Calculated properties

As2Se3 (P-1), Sn on As's site, site 2i at 0.06 0.13 0.16, in the growth that favours it most / r2SCAN+rVV10 with HSE06 band edges / formation energy in the +1 charge state with the Fermi level at the valence band maximum 1.32 eV / formation energy in the 0 charge state with the Fermi level at the valence band maximum 1.03 eV / formation energy in the -1 charge state with the Fermi level at the valence band maximum 1.57 eV
rhombohedral Cr2Ni2C (R-3m) / LAK / electronic DOS in a window of about ±0.2 eV centered on the Fermi energy 1.298 states/eV per atom
orthorhombic ordered Cu2Sn0.5Ge0.5 (Cmcm) / r²SCAN / V/N 14.4 Å³ per atom
tetragonal Li6Si2O7 (P-421m) / r²SCAN / Bader volume averaged over Li sites 3.1 Å^3 / Bader volume averaged over Si sites 2.8 Å^3 / Bader volume averaged over O sites 17.0 Å^3
triclinic Y6NiBr10 (P-1), electrons as charge carriers / r2SCAN with spin–orbit coupling (remark: The undoped crystal's own electrons and holes change the coefficient by 10 μV/K or more up to 10¹⁸ per cm³ at 600 K and up to 10¹⁹ at 900 K, and the second set's often at heavier doping and lower temperature too. Those values hang on the gap, and on giving electrons and holes the same relaxation time. r2SCAN usually makes a gap too narrow. HSE06 gives these bands a gap of 0.86 eV) / maximum S²σ/τ at 300 K 12 ×10¹⁰ W/(m K² s) / maximum S²σ/τ at 600 K 25 ×10¹⁰ W/(m K² s) / maximum S²σ/τ at 900 K 31 ×10¹⁰ W/(m K² s)
rhombohedral K4Er3ScO8 (R-3m), zirconium substituting for scandium (Zr_Sc) / r2SCAN with HSE06 band edges (remark: further charges may be stable) / zero-phonon transition energy for hole capture by the q = 0 defect 4.63 eV / E_rel (h⁺ capture at q = 0) 1.10 eV / average phonon energy for hole capture in charge state 0 62 meV / lower bound on the HR factor for hole capture at charge 0 17.8 / classical nonradiative hole-trapping barrier (defect charge 0 before capture) 2.86 eV / photoluminescence peak energy for radiative recombination of a valence-band hole with the defect in charge state 0 3.54 eV
film of crystalline Ta3Mo on HfO2, with 7 interfacial O atoms per nm² / r²SCAN (remark: a learned potential made the glass; this method failed its lab check) / effective work function (EWF) 3.829 eV
orthorhombic CsLaZnTe3 (Cmcm) / perturbation theory (r2SCAN) / optical dielectric constant (AMSET input) 5.8
CaLaPd2Ge4 (Amm2) / r²SCAN / DOS at EF 0.38 per eV per atom
monoclinic NiGeS3 (C2/m) / r2SCAN+rVV10 / abs(CQ) for Ge 2.15 MHz / highest NQR transition frequency for Ge 0.358 MHz
hexagonal WN2 (P6422) / r²SCAN / formation enthalpy -0.30 eV per atom
tetragonal KNaLaTaO5 (P4/nmm) / r²SCAN / cohesive energy including spin-orbit coupling 6.05 eV per atom